DFT results

Within r2SCAN meta-GGA, ordered Mg₀.₂Zn₀.₈ [Cmcm] is found to have a permittivity at 633 nm (ε1) of -35 and a permittivity at 633 nm (ε2) of 28. Within r2SCAN meta-GGA, Ca₂Zn intermetallic [I4/mmm] is found to have a permittivity at 633 nm (ε1) of -11 and a permittivity at 633 nm (ε2) of 5.8.